DFT results

V-phase Sc2AlSi2
functional: PBEsol, quasi-harmonic to first order, at constant pressure
Cp at 300 K (PBEsol): 112.5 J/(mol K)

hexagonal niobium diboride (NbB2)
functional: PET-OMAD-S (machine-learned potential)
directionally averaged linear coefficient of thermal expansion (CTE) at 300 K: 6.179 ppm/°C
mean Gruneisen parameter ⟨γ⟩ (300 K): 1.530
heat capacity Cp at 300 K: 50.43 J/(mol K)
entropy at 298.15 K: 40.98 J/(mol K)
observed: linear thermal expansion coefficient = 8 10⁻⁶/K, heat capacity = 49.41 J/(mol K) (298.16 K), standard entropy = 37.7 J/(mol K) (298 K)

Ruddlesden-Popper Sr2MnO4
functional: harmonic phonons (r²SCAN+U, with PBE+U's Born charges)
S_vib (298 K, r2SCAN+U): 145.6 J/(mol K)
lowest phonon frequency at cell-doubling wave vectors (r2SCAN+U, negative if imaginary): 73 cm^-1
high-to-low edge ratio of the lowest vibrational band gap in r2SCAN with a Hubbard U correction (1 if no gap exists): 1
r2SCAN+U maximum zone-center phonon frequency without the nonanalytic correction: 531 cm^-1
imaginary soft-mode frequency from r2SCAN with a Hubbard U correction (most negative value, 0 if none): 0 cm^-1
minimum Γ-point optical phonon frequency using r2SCAN with a Hubbard U correction (imaginary modes negative): 132 cm^-1

NaInTe2 in I4/mcm, element: Na
functional: PBEsol, harmonic
edge ratio ν_high/ν_low of the lowest-frequency vibrational band gap calculated with PBEsol (1 if no gap opens): 1
PBEsol zero-point energy: 17.4 meV atom⁻¹
harmonic lattice entropy at 298 K from PBEsol phonons: 194.4 J/(mol K)
Na-projected mean phonon frequency from PBEsol: 89 cm^-1
sodium mean force constant ⟨F⟩ calculated with PBEsol: 12 N/m
single-axis r.m.s. vibration amplitude of sodium at 0 K calculated with the PBEsol functional: 0.0955 Å